Calculated properties

crystal & space group & functional & result \\
\hline
Ga2Np & I41/amd & r2SCAN & unit cell volume 261.8 Å³; number of formula units Z 4 \\
Ga2AgNaSe4 & I-42m & r2SCAN & unit cell volume 409.3 Å³; number of atoms in the cell 16; volume per atom 25.58 Å³ \\
Zn2Ir2YLaCa2 & C2 & PBEsol & unit cell volume 733.8 Å³; number of formula units Z 4 \\
rhombohedral Sb & - & LDA & unit cell volume (hexagonal axes, 6 atoms) 178.1 Å³ \\